{"compound": "dipotassium hexafluorostannate", "space_group": "P42/mnm", "method": "r²SCAN", "mean electron mass [m_e]": 0.74}
{"compound": "LaCuBr4", "space_group": "C2/c", "method": "r²SCAN+rVV10", "energy of formation [eV/atom]": -1.6}